Compound	Space group	Method	Result
Nb4RhPt3	C2/m	r²SCAN	elastic constant C44 170 GPa; elastic constant C55 126 GPa; elastic constant C66 153 GPa; elastic constant C15 5.6 GPa; elastic constant C25 -30.1 GPa; elastic constant C35 40.6 GPa
K2MgSnSe4	I-42m	r2SCAN+rVV10	elastic constant C11 47.0 GPa; elastic constant C12 13.0 GPa; elastic constant C13 10.9 GPa; elastic constant C33 79.5 GPa; elastic constant C44 13.9 GPa; elastic constant C66 13.1 GPa
LaAlTe2	Pm	r2SCAN+rVV10	elastic constant C46 1.5 GPa
Ag4Al7	C2/m	r²SCAN	elastic constant C44 36.5 GPa; elastic constant C55 52.5 GPa; elastic constant C66 42.4 GPa; elastic constant C15 -9.0 GPa; elastic constant C25 -2.6 GPa; elastic constant C35 2.0 GPa